Computed values

With HSE, we obtain for Ca₈As₄BrClI₂ (space group P2/m) a conventional cell volume of 473.3 Å³ and a number of formula units Z of 1.